First-principles data

With HSE06 hybrid DFT, we obtain for Pb$_{2}$UO$_{5}$ (P2$_{1}$/c) a theoretical band gap of 3.01 eV. Calculations on C$_{4}$H$_{6}$N$_{4}$O$_{8}$ (P$\bar{1}$) with HSE06 hybrid DFT yield a theoretical band gap of 5.18 eV. With HSE06+BSE, we obtain for LuAlH$_{6}$ (R$\bar{3}$m) (P = 6 GPa) a n(589 nm) with excitonic effects of 2.787. With r2SCAN meta-GGA, we obtain for Al substituting for Ir in Cs2IrF2Br4 (C2/m) (1 in 4) a total spin moment per cell of 3.943 Bohr magnetons and a largest single-site spin moment (m$_{max}$) of 0.722 Bohr magnetons. With r2SCAN meta-GGA, we obtain for barium nonahydridorhenate (P6$_{3}$/mmc) an average phonon frequency of the Ba atoms of 79 cm⁻¹, an average phonon frequency of the Re atoms of 127 cm⁻¹ and an average phonon frequency of the H atoms of 1162 cm⁻¹. Calculations on amorphous 83.7SnO$_{2}$·13.4In$_{2}$O$_{3}$·2.9Ga$_{2}$O$_{3}$ with r2SCAN+rVV10 (remark: a learned potential made the glass) yield a harmonic c$_{V}$ at 100 K of 0.158 J/g·K, a harmonic c$_{V}$ at 150 K of 0.235 J/g·K, a harmonic c$_{V}$ at 200 K of 0.295 J/g·K, a harmonic c$_{V}$ at 250 K of 0.340 J/g·K, a harmonic c$_{V}$ at 300 K of 0.373 J/g·K and a harmonic c$_{V}$ at 400 K of 0.416 J/g·K. With r2SCAN meta-GGA, we obtain for hexagonal B2Ru3Tb (P6/mmm) a plasma frequency of 4.51 eV, an RMS Fermi velocity of 4.18 ×10⁵ m/s, a bulk resistivity × electron mean free path of 11.2 ×10⁻¹⁶ Ω m², a smallest principal plasma frequency of 4.00 eV, an ω$_{p}$,max of 5.39 eV and a resistivity × MFP along the best axis of 8.90 ×10⁻¹⁶ Ω m². Calculations on LaAgAl$_{4}$ (C2/m) with r2SCAN meta-GGA yield a principal EFG component V$_{zz}$ at the La site of -3.51 ×10²¹ V/m², an EFG asymmetry parameter η at the La site of 0.78, an absolute value of the nuclear quadrupole coupling constant of lanthanum of 17.5 MHz, a La NQR frequency ν$_{NQR}$ (highest line) of 3.50 MHz, a principal EFG component V$_{zz}$ at the Ag site of 3.32 ×10²¹ V/m² and an EFG asymmetry parameter η at the Ag site of 0.56. With DFT-LDA, we obtain for Li$_{5}$AgCu$_{4}$ (Cmmm) an average volume per atom of 12.6 Å3/atom. Calculations on CsNaSiS3 (P-1) with r2SCAN+rVV10 yield an energy spacing of the two uppermost valence bands of 0.02 eV. With r2SCAN+rVV10, we obtain for CdSnSb$_{2}$ (P$\bar{4}$m2) a formation energy from the elements of -0.04 eV atom⁻¹. With r2SCAN meta-GGA, we obtain for orthorhombic perovskite NdRhO$_{3}$ (T = 600 K) a lattice contribution to the thermal conductivity parallel to a of 4.0 W/(m K), a phonon thermal conductivity along b of 3.5 W/(m K) and a κ$_{L}$,c of 3.5 W/(m K). Calculations on Fd-3m ZnAl2S4(110) on Pn-3m Cu2O(110) with r2SCAN+rVV10 yield an ideal work of separation (W$_{sep}$) of 1.08 J/m^2 and a shortest interfacial contact distance of 1.78 Å. With r2SCAN meta-GGA, we obtain for K3AsO3Se (P21/m) an average volume per atom of 22.0 Å3/atom. With r2SCAN+U, we obtain for Cu$_{2}$F$_{3}$ (Imm2) a plasma frequency of 1.81 eV, an RMS Fermi velocity of 1.89 ×10⁵ m/s, a bulk resistivity × electron mean free path of 28.5 ×10⁻¹⁶ Ω m², a smallest principal plasma frequency of 0.54 eV, an ω$_{p}$,max of 3.04 eV and a resistivity × MFP along the best axis of 10.1 ×10⁻¹⁶ Ω m². With r2SCAN+U, we obtain for Lu2CuB4O10 (P21/c) a principal EFG component V$_{zz}$ at the Lu site of 18.4 ×10²¹ V/m², an EFG asymmetry parameter η at the Lu site of 0.37, an absolute value of the nuclear quadrupole coupling constant of lutetium of 1549 MHz, a Lu NQR frequency ν$_{NQR}$ (highest line) of 327 MHz, a principal EFG component V$_{zz}$ at the Cu site of -17.5 ×10²¹ V/m² and an EFG asymmetry parameter η at the Cu site of 0.52. Calculations on GeVO$_{4}$ (Cmmm) with r2SCAN+U yield a vibrational free energy at 50 K of 80 meV atom⁻¹, a vibrational free energy at 100 K of 79 meV atom⁻¹, a vibrational free energy at 200 K of 74 meV atom⁻¹, a vibrational free energy at 298 K of 63 meV atom⁻¹, a vibrational free energy at 600 K of -5 meV atom⁻¹ and a vibrational free energy at 1000 K of -149 meV atom⁻¹. Calculations on a neutral N vacancy defect ($\mathrm{Vac_{N}}$) in Al$_{5}$Mo$_{7}$N$_{14}$ (Cmcm) with r2SCAN meta-GGA yield a formation energy of a vacancy of the most electronegative species of 2.57 eV and a M$_{tot}$(with vacancy) − M$_{tot}$(pristine) of 0.00 Bohr magnetons. Calculations on negative charge carriers (e⁻) in BiTeO$_{4}$ (C2) with r2SCAN + spin-orbit coupling yield a 900 K Seebeck coefficient when doped to 1e+18 carriers per cubic centimeter of -700 μV K⁻¹, a 900 K Seebeck coefficient when doped to 1e+19 carriers per cubic centimeter of -502 μV K⁻¹, a 900 K Seebeck coefficient when doped to 1e+20 carriers per cubic centimeter of -308 μV K⁻¹ and a 900 K Seebeck coefficient when doped to 1e+21 carriers per cubic centimeter of -131 μV K⁻¹. With r2SCAN shifted to the HSE06 gap + spin-orbit coupling, we obtain for RbBiBr4 (C2/c) a n(589 nm) at 27° from the a axis of 2.15, a refractive index for 589 nm light polarised parallel to the b-axis of 2.19 and a refractive index (589 nm, 45° from c) of 2.20. Calculations on GeS (P42/mnm) with r2SCAN meta-GGA yield a Ge 4s electron count per atom (filled states) of 1.9, a centroid of the occupied Ge 4s PDOS (E$_{VBM}$ = 0) of -7.51 eV, a Ge 4p electron count per atom (filled states) of 1.8, a S 3p electron count per atom (filled states) of 4.5 and a centroid of the occupied S 3p PDOS (E$_{VBM}$ = 0) of -4.31 eV. Calculations on a Cu(111)/LaAlO$_{3}$(11$\bar{2}$0) (rhombohedral perovskite structure) stack with r2SCAN+rVV10 with HSE06 band edges yield a barrier height Φ$_{Bn}$ of 1.71 eV. Calculations on electrons in Cd3ZnO4 (P-43m) with r2SCAN + spin-orbit coupling (remark: The undoped crystal's own electrons and holes change the coefficient by 10 μV/K or more up to 10¹⁸ per cm³ at 600 K and up to 10¹⁹ at 900 K, and the second set's often at heavier doping and lower temperature too. Those values hang on the gap, and on giving electrons and holes the same relaxation time. r2SCAN usually makes a gap too narrow. HSE06 gives these bands a gap of 1.21 eV) yield a maximum PF/τ at 600 K with a Seebeck coefficient of at least 100 μV/K in magnitude of 2.7 ×10¹⁰ W/(m K² s) and a maximum PF/τ at 900 K with a Seebeck coefficient of at least 100 μV/K in magnitude of 5.3 ×10¹⁰ W/(m K² s). Calculations on NdCdPO (R$\bar{3}$m) with r2SCAN shifted to the HSE06 gap yield a long-wavelength refractive index of 2.79, an electronic dielectric constant of 7.78, an index of refraction at 589 nm of 3.08, a long-wavelength refractive-index anisotropy of 0.093, a birefringence at 589 nm of 0.114 and an E$_{onset}$ (direct absorption, α = 1/μm) of 2.72 eV. With r2SCAN+rVV10, we obtain for rhombohedral LaRbS2 (R-3m) a ΔE$_{hull}$ of 0.0 meV atom⁻¹, an atomisation energy per atom of 4.99 eV atom⁻¹ and a mass density of 3.95 g/cc. Calculations on ScTiCu4In2 (P4/mmm) with r2SCAN meta-GGA yield a ħω_max of 32 meV. Calculations on FePdPt$_{2}$ (P4/mmm) with r2SCAN meta-GGA yield a first-neighbor distance r(Fe–Pt) of 2.65 Å and a shortest Pd–Pd distance of 2.74 Å. With r2SCAN meta-GGA, we obtain for La-site Y next to La-site Ge ($\mathrm{Y_{La}}$–$\mathrm{Ge_{La}}$) in hexagonal lanthanum oxide (P$\bar{3}$m1) (remark: Ge_La–Y_La(-1) has rearranged away from the named sites; the host may rearrange around Ge_La–Y_La(-1)) an association energy for ($\mathrm{Ge_{La}}$-$\mathrm{Y_{La}}$) (q = -1) from $\mathrm{Ge_{La}}$ (q = -1) + $\mathrm{Y_{La}}$ (q = 0) (energy cost of separating the pair) of 0.07 eV. With DFT (PBEsol), we obtain for beryllium phosphide (P6$_{3}$/mmc) a lowest optical phonon frequency at Γ (imaginary shown as negative) of -299.1 cm⁻¹, an orientationally averaged electronic relative permittivity ε$_{r}$,∞ of 10.67, a directionally averaged long-wavelength refractive index of 3.266 and an optical anisotropy Δn (n$_{e}$ − n$_{o}$) of 0.389. With r2SCAN meta-GGA, we obtain for In2SbP (P-4m2) (remark: doubtful: the gap is so narrow that the bands may be crossed or inverted) a theoretical min. direct gap of 0.076 eV. Calculations on a vacancy of Ti next to interstitial H in rutile TiO2 (P42/mnm) with r2SCAN meta-GGA (remark: sensitive to the host's soft mode; the host may rearrange around v_Ti–H_i(+1); the host may rearrange around v_Ti–H_i(0)) yield a metastable transition level ε(+1/0) measured from the VBM of 0.52 eV. With r2SCAN + spin-orbit coupling, we obtain for Ba2Zn2Sb2O (P63/mmc) (remark: The undoped crystal's own electrons and holes change the coefficient by 10 μV/K or more up to 10¹⁹ per cm³ at 900 K, and the second set's often at heavier doping and lower temperature too. Those values hang on the gap, and on giving electrons and holes the same relaxation time. r2SCAN usually makes a gap too narrow. HSE06 gives these bands a gap of 0.85 eV) a Seebeck tensor component S$_{aa}$ at 600 K without doping of -58 μV K⁻¹ and a Seebeck tensor component S$_{aa}$ at 900 K without doping of -111 μV K⁻¹.